Q: What does r²SCAN give for Al₂NiY₄La₂ (space group Immm, #71)?
A: The unit-cell volume (Z = 4) is 1006 Å³ and the volume per atom is 27.95 Å³.

Q: What does EAM (force field) give for B11 CuTi?
A: The unit-cell volume (4 atoms) is 59.39 Å³.

Task: estimate the PBEsol result for rubidium copper trifluoride (RbCuF₃) (space group Pm3̄m, #221).
Answer: unit-cell volume 66.63 Å³ and number of atoms in the cell 5

Q: What does PBE give for B₃Al₃P₅As (space group Pmm2, #25)?
A: The unit-cell volume is 196.9 Å³ and the number of formula units Z is 1.

Task: estimate the MACE-MPA-0 (machine-learned potential) result for NiCo₅Ir₂ (space group C2/m, #12).
Answer: unit-cell volume 192.9 Å³, number of formula units Z 2 and volume per atom 12.06 Å³

Task: estimate the r²SCAN result for CaRhF5 (space group C2/c).
Answer: unit-cell volume 413.6 Å³ and number of atoms in the cell 28

Q: What does r²SCAN give for ZnRhIrSi (space group F4̄3m, #216)?
A: The unit-cell volume is 207.2 Å³ and the number of formula units Z is 4.

Q: What does PBE give for ScAlN2 (space group R-3m)?
A: The unit-cell volume (hexagonal axes) is 119.9 Å³ and the number of formula units Z is 3.

Q: What does r²SCAN give for perovskite KMgF3 (space group Pm-3m)?
A: The unit-cell volume (5 atoms) is 62.62 Å³.

Task: estimate the PBEsol result for Zn₂PdK₂Cl₈ (space group C2/m, #12).
Answer: unit-cell volume (Z = 2) 733.9 Å³

Task: estimate the r²SCAN+rVV10 result for Pd₅MnS (space group P4/mmm, #123).
Answer: unit-cell volume 104.8 Å³, number of atoms in the cell 7 and volume per atom 14.97 Å³

Task: estimate the r²SCAN result for AgCaAsS₄ (space group C2, #5).
Answer: unit-cell volume (Z = 6) 1100 Å³ and volume per atom 26.20 Å³

Task: estimate the r²SCAN result for Al₂CuCo (space group I4/mmm, #139).
Answer: unit-cell volume 192.5 Å³, number of atoms in the cell 16 and volume per atom 12.03 Å³

Q: What does PET-OMat-S (machine-learned potential) give for Mo5B2Si (space group I4/mcm)?
A: The unit-cell volume (Z = 4) is 406.2 Å³.

Task: estimate the r²SCAN result for YPaAl2C3 (space group Pmn21).
Answer: unit-cell volume 201.9 Å³ and number of atoms in the cell 14

Task: estimate the r²SCAN result for Al₄Ga₂InSc₃As₁₀ (space group C2, #5).
Answer: unit-cell volume 998.9 Å³ and number of atoms in the cell 40